Computed values

crystal, space group, case, functional, "T_N (HSE06, fit to magnetic configurations) [K]"
BaMgFe₄O₈, "P3̄1m, #162", transition: Néel, "HSE06 fit to orders, Monte Carlo", 648